DFT results

We ran DFT-r2SCAN on Al3Fe2La (space group No. 191) (remark: the magnetic order is undecided) and found that its magnetic moment is 5.49 μB/formula unit. We ran DFT-HSE06 on Sr3LuB3O9 (space group No. 1) and found that its magnetic moment is 0.00 μB/formula unit. When BaV2MoO8 (space group C2/m) is calculated with r2SCAN+U, the magnetic moment is 0.00 μB/formula unit. We ran DFT-r2SCAN on Sc6Ge (space group No. 38) (remark: the magnetic order is undecided) and found that its magnetic moment is 0.00 μB/formula unit. When Co2CaP2 (space group No. 139) is calculated with revPBE, the magnetic moment is 1.19 μB/formula unit. We ran DFT-r2SCAN on GaZn2Sc6 (space group No. 71) and found that its magnetic moment is 0.00 μB/formula unit. We ran DFT-r2SCAN on Zr6C5Sb2 (space group No. 164) and found that its magnetic moment is 0.00 μB/formula unit. When YSe2F (space group P21/m) is calculated with r2SCAN+rVV10, the magnetic moment is 0.00 μB/formula unit. When Na2GeO3 (sodium germanate) (space group No. 36) is calculated with DFT-r2SCAN, the magnetic moment is 0.00 μB/formula unit. When Al5Sc2Y3B20 (space group No. 65) is calculated with DFT-r2SCAN, the magnetic moment is 0.00 μB/formula unit. We ran DFT-r2SCAN on ScCuLi2O4 (space group No. 119) and found that its magnetic moment is 0.00 μB/formula unit. We ran DFT-r2SCAN on SrNiF4 (space group Cmc21) (remark: not the ground state) and found that its magnetic moment is 2.00 μB/formula unit. We ran DFT-r2SCAN on AgInS2 (silver indium sulfide) (space group No. 8) and found that its magnetic moment is 0.00 μB/formula unit. We ran DFT-r2SCAN on CoMn3Si4 (space group No. 146) and found that its magnetic moment is 6.26 μB/formula unit. When CoAl3O6 (space group R3) is calculated with DFT-r2SCAN, the magnetic moment is 0.00 μB/formula unit. We ran rVV10+SOC on Fe3Cd2Si (space group No. 166) (remark: another spin order may be lower) and found that its magnetic moment is 5.92 μB/formula unit. We ran HSEsol on Pb2Mn2Ba (space group No. 139) and found that its magnetic moment is 0.00 μB/formula unit. When Nb2SeS2 (space group P21/m) is calculated with r2SCAN+rVV10, the magnetic moment is 0.00 μB/formula unit. When AgLiBr2 (space group No. 123) is calculated with DFT-r2SCAN, the magnetic moment is 0.00 μB/formula unit. When YbB12 (space group Fm-3m) is calculated with DFT-r2SCAN, the magnetic moment is 0.00 μB/formula unit. We ran r2SCAN+rVV10 on YLa3TlNa3Se8 (space group No. 166) and found that its magnetic moment is 0.00 μB/formula unit. We ran r2SCAN+rVV10 on Bi6AgS9 (space group No. 12) and found that its magnetic moment is 0.00 μB/formula unit. When TiCs3S3 (space group No. 2) is calculated with DFT-r2SCAN, the magnetic moment is 0.00 μB/formula unit. When Mn5Rh4Au4Si (space group Cmmm) is calculated with DFT-r2SCAN (remark: the magnetic order is undecided), the magnetic moment is 0.00 μB/formula unit.